tetragonal HfTiN2 (P4/mmm) was studied in PET-MAD-S 1.6 (machine-learned potential), where its unit-cell volume equals 42.83 Å³, its number of formula units Z equals 1 and its volume per atom equals 10.71 Å³.
trigonal ZrTaC2 (P-3m1) was studied in OFR2, where its unit cell volume (12 atoms) equals 143.4 Å³ and its volume per atom equals 11.95 Å³.
Within r²SCAN, tetragonal ScIn2Al (P4/mmm) is found to have a volume of the conventional unit cell (4 atoms) of 82.77 Å³.
tetragonal LiHg2BSe4 (I-4) was studied in HSE06, where its volume of the unit cell (Z = 2) equals 367.4 Å³.
In3AlPSb3 (P3m1) was studied in PBEsol, where its unit-cell volume equals 246.0 Å³, its number of formula units Z equals 1 and its volume per atom equals 30.75 Å³.
CuLaOTe (P4/nmm) was studied in PBEsol, where its unit cell volume (8 atoms) equals 156.8 Å³.
Within PET-MAD-S 1.6 (machine-learned potential), tetragonal ordered ZnSn0.5Ge0.5N2 (I-4) is found to have a unit-cell volume (16 atoms) of 197.9 Å³.
tetragonal CaAl2Sb (P4/mmm) was studied in PBEsol, where its volume of the unit cell (4 atoms) equals 87.72 Å³ and its volume per atom equals 21.93 Å³.
BaPdZrSe3 (Cmcm) was studied in optB86b-vdW, where its unit-cell volume (24 atoms) equals 570.7 Å³.
β-oxygen (O) was studied in r²SCAN+D3(BJ) (remark: doubtful: two programs disagree under rVV10), where its unit cell volume (hexagonal axes) equals 109.4 Å³, its number of atoms in the cell equals 6 and its volume per atom equals 18.23 Å³.
Within optB86b-vdW, ZrTi3Sb2P2 (P3m1) is found to have a volume of the conventional unit cell (8 atoms) of 149.3 Å³ and a volume per atom of 18.66 Å³.
Within r²SCAN+rVV10, rhombohedral KCu6Cl12 (R-3) is found to have a cell volume V (hexagonal axes) of 1269 Å³ and a number of atoms in the cell of 57.
orthorhombic AlBiO4 (Cmmm) was studied in HSE06, where its conventional cell volume equals 132.6 Å³, its number of atoms in the cell equals 12 and its volume per atom equals 11.05 Å³.
Within AM05+U, LaFe2C2 (I4/mmm) is found to have a cell volume V (10 atoms) of 119.7 Å³.
tetragonal TiNiGe (P4/nmm) was studied in PBEsol, where its conventional cell volume equals 82.31 Å³, its number of atoms in the cell equals 6 and its volume per atom equals 13.72 Å³.
Within r²SCAN, monoclinic Y2Ni2Al3 (C2/m) is found to have a conventional cell volume (14 atoms) of 251.4 Å³.